According to PET-OMat-S (machine-learned potential), FeCoNi6 [P4/mmm] has an average volume per atom of 10.9 Å³ per atom.
At the HSE06+D3 level, MgAl2Se4 [R-3m] shows a theoretical band gap Eg of 2.21 eV.